compound	space group	theory	remark	result
TaSeS	#186	r2SCAN	the magnetic order is undecided	net magnetic moment 0.00 μB per formula unit
Pt2CdZn3	#65	r2SCAN	-	magnetic moment 0.00 μB per formula unit
Ruddlesden-Popper K3Mn2F7	-	r²SCAN+rVV10	-	total spin moment 0.00 μB per formula unit
Li3Ag2F6	#1	r2SCAN	-	net moment 0.00 μB/formula unit
CeAgTeSe	#166	r²SCAN+rVV10	-	magnetic moment 0.00 μB per formula unit
VPd8Al2	C2/m	r2SCAN	-	magnetic moment 0.00 μB per formula unit
Ca2Fe2O5	#62	PBE0	in its own antiferromagnetic order	total spin moment 0.00 μB per formula unit
LiYO2	#62	PBEsol	-	magnetic moment 0.00 μB per formula unit